| Crystal | Symmetry | Method | Remark | Result |
|---|---|---|---|---|
| Mo4S3Se2Te3 | Pm | rev-vdW-DF2 | - | unit cell volume (12 atoms) 264.5 Å³ |
| Mg₂Zn₃CdSe₄Te₂ | No. 8 | GGA-PBEsol | - | cell volume V (24 atoms) 633.8 Å³ |
| PdZn₈ | No. 139 | GGA-PBEsol | - | conventional cell volume (18 atoms) 248.0 Å³ |
| Tl₂SnO₃ | No. 12 | vdW-DF-cx | - | conventional cell volume (Z = 4) 461.0 Å³ |
| palladium disulfide | No. 61 | vdW-DF-C09 | doubtful: it relaxed to a cell whose proportions differ from the given one's by over 8% | unit cell volume (12 atoms) 209.1 Å³ |
| Ti₂AlN MAX phase | - | r2SCAN-L | - | unit cell volume 104.4 Å³; number of atoms in the cell 8 |
| LaPd5 | P6/mmm | revTPSS | - | unit-cell volume 108.3 Å³; number of atoms in the cell 6 |
| Co₂TaSi₂ | No. 69 | PET-OMat-S (machine-learned potential) | - | volume of the conventional unit cell 255.3 Å³; number of atoms in the cell 20 |
| HgCl2 | R-3m | rev-vdW-DF2 | - | conventional cell volume (hexagonal axes, 9 atoms) 232.8 Å³ |
| ordered Rb₁.₅Li₀.₅ThS₃ | No. 12 | r2SCAN+rVV10 | - | volume of the unit cell 684.7 Å³; number of atoms in the cell 24; volume per atom 28.53 Å³ |
| Cu₂ZnGa | No. 62 | r²SCAN | - | volume of the conventional unit cell 204.6 Å³; number of atoms in the cell 16 |
| AuAl₂TiS₅ | No. 7 | r2SCAN+rVV10 | - | unit-cell volume 1380 Å³; number of atoms in the cell 72 |
| SrC6 | R-3m | LDA | - | volume of the conventional unit cell (hexagonal axes) 231.3 Å³; number of formula units Z 3 |
| Ta₇Co | No. 200 | OFR2 | - | volume of the conventional unit cell (8 atoms) 136.5 Å³ |
| Cu2Al | I4/mmm | GGA-PBEsol | - | volume of the unit cell (Z = 2) 73.42 Å³ |
| Ag₈P | No. 139 | PET-OMat-S (machine-learned potential) | - | conventional cell volume (Z = 2) 316.9 Å³; volume per atom 17.61 Å³ |
| Sr₂NiPd₃Ga₄ | No. 115 | r²SCAN | - | unit cell volume 194.4 Å³; number of formula units Z 1; volume per atom 19.44 Å³ |
| MnRh₂Cu₆ | No. 12 | r²SCAN | - | volume of the conventional unit cell (18 atoms) 221.7 Å³ |
| ScSbN | P4/nmm | r2SCAN+rVV10 | - | unit cell volume 113.1 Å³; number of atoms in the cell 6 |
| Zr₃Sn | No. 59 | BEEF-vdW | - | cell volume V (8 atoms) 181.0 Å³ |
| indium(II) sulfide | No. 58 | HSE | - | volume of the unit cell 204.3 Å³; number of formula units Z 4 |
| LaFe₃Sn₂ | No. 191 | GGA-PBE | - | unit-cell volume 117.0 Å³; number of formula units Z 1 |
| Hg₅S₂SeTe₂ | No. 107 | optB88-vdW | - | unit cell volume 519.2 Å³; number of formula units Z 2; volume per atom 25.96 Å³ |
| KBH₈O₇ | No. 2 | PBE+D3(BJ) | - | cell volume V (34 atoms) 320.4 Å³; volume per atom 9.425 Å³ |
| ZrNb₂Al₅ | No. 139 | r²SCAN | - | volume of the conventional unit cell 271.0 Å³; number of atoms in the cell 16 |
| TiGeO₄ | No. 88 | SevenNet-l3i5+D3(BJ) (machine-learned potential) | - | cell volume 231.8 Å³; number of atoms in the cell 24 |
| LiGaSnF6 | Cm | r²SCAN | - | unit cell volume (Z = 2) 242.3 Å³; volume per atom 13.46 Å³ |
| GaAl₄Sb₅ | No. 44 | r²SCAN | - | conventional cell volume 586.4 Å³; number of formula units Z 2 |
| GeSi₃O₈ | No. 160 | rigid-ion Morse (force field) | - | volume of the unit cell (hexagonal axes) 645.8 Å³; number of formula units Z 3 |
| Rb2CAs2 | C2/m | r²SCAN | - | unit cell volume 353.8 Å³; number of formula units Z 2; volume per atom 35.38 Å³ |
| ScYIr₄ | No. 216 | r2SCAN+SOC | - | volume of the conventional unit cell (Z = 4) 416.4 Å³ |
| half-Heusler HfPtGe | No. 216 | LDA | - | cell volume 223.5 Å³; number of atoms in the cell 12 |